{"compound": "rhombohedral Ag2SrGeCl6", "space_group": "R3, No. 146", "method": "r2SCAN", "remark": "doubtful", "hole effective mass (harmonic mean over directions) [m0]": 1.944}
{"compound": "tetragonal CaMoO4", "space_group": "I4_1/a, No. 88", "system": "at 16 GPa", "method": "PBEsol", "remark": "doubtful", "hole effective mass (harmonic mean over directions) [m0]": 2.543}
{"compound": "monoclinic C4Se6", "space_group": "P2_1/c, No. 14", "method": "rVV10", "hole effective mass (harmonic mean over directions) [m0]": 1.209}
{"compound": "orthorhombic In3GaAl2P6", "space_group": "Pmm2, No. 25", "method": "r2SCAN", "hole effective mass (harmonic mean over directions) [m0]": 0.257, "shear modulus (VRH average) [GPa]": 42.67, "VRH-averaged elastic modulus E [GPa]": 108.4, "ν_VRH": 0.270, "HV (empirical estimate) [GPa]": 6.444}
{"compound": "monoclinic K2HSBr", "space_group": "P2_1/m, No. 11", "method": "PBEsol", "hole effective mass (harmonic mean over directions) [m0]": 1.697, "shear modulus (VRH average) [GPa]": 6.32, "VRH-averaged elastic modulus E [GPa]": 16.64, "ν_VRH": 0.316, "speed of sound (longitudinal, polycrystalline) [km s⁻¹]": 3.190}
{"compound": "ScAgS2O8", "space_group": "C2/m", "method": "PBEsol+U", "remark": "doubtful", "hole effective mass (harmonic mean over directions) [m0]": 2.562}
{"compound": "CsNaS", "space_group": "P-6m2", "method": "AM05", "hole effective mass (harmonic mean over directions) [m0]": 0.823}
{"compound": "chalcopyrite MgGeP2", "method": "PBEsol", "hole effective mass (harmonic mean over directions) [m0]": 0.272, "median energy of optical transitions [eV]": 4.103}
{"compound": "orthorhombic GaAl4PAs4", "space_group": "Imm2, No. 44", "method": "LDA", "hole effective mass (harmonic mean over directions) [m0]": 0.232, "shear modulus (VRH average) [GPa]": 44.80, "VRH-averaged elastic modulus E [GPa]": 112.5, "ν_VRH": 0.256, "HV (empirical estimate) [GPa]": 6.764}
{"compound": "CsCaP", "space_group": "P4/nmm", "method": "mBEEF", "remark": "doubtful", "hole effective mass (harmonic mean over directions) [m0]": 1.563}
{"compound": "trigonal LiTlS", "space_group": "P3m1, No. 156", "method": "PBEsol", "hole effective mass (harmonic mean over directions) [m0]": 0.379, "shear modulus (VRH average) [GPa]": 7.70, "VRH-averaged elastic modulus E [GPa]": 20.22, "C11 [GPa]": 43.10, "C12 [GPa]": 17.84}
{"compound": "orthorhombic Li9BiSb2", "space_group": "Immm, No. 71", "method": "LDA", "hole effective mass (harmonic mean over directions) [m0]": 0.251, "shear modulus (VRH average) [GPa]": 28.21, "VRH-averaged elastic modulus E [GPa]": 67.01, "Γ-point frequency of the computational cell's topmost phonon branch [cm⁻¹]": 409.1, "enthalpy of mixing ΔH_mix from the Fm-3m end members Li3Sb and Li3Bi [meV per atom]": 1.203, "ν_VRH": 0.188}